1. TiCoIr2 [P4mm]: GGA-PBEsol E_f -0.20 eV/atom
2. Rb2Pd [Fm-3m]: GGA-PBE E_f 0.10 eV/atom
3. YInSb2O8 [P2/c]: HSE E_f -1.97 eV/atom
4. L21 ScAg2In: r²SCAN B_0 96 GPa
5. GaAsO4 [I41md]: GGA-PBE magnetic moment 0.00 μ_B/atom
6. Na2HgO2 [I4/mmm], (001) biaxial strain, ε = -3%: PBE+D3 strain energy 7.410 meV atom⁻¹, avg. in-plane stress (+ = tension) -2.764 GPa
7. KYZrS4 [Pmma]: r²SCAN+rVV10 V/N 27.6 Å³ per atom
8. zinc-blende ZnS [F-43m]: GGA-PBEsol calculated E_g (direct) 2.095 eV [measured: band gap 3.68 eV (zinc blende, direct, bulk)]